First-principles data

When NpMn2 (space group Fd-3m) is calculated with DFT (r2SCAN), the reflectance (450 nm) is 53 %, the reflectance (550 nm) is 62 %, the reflectance (633 nm) is 72 % and the reflectance (650 nm) is 71 %.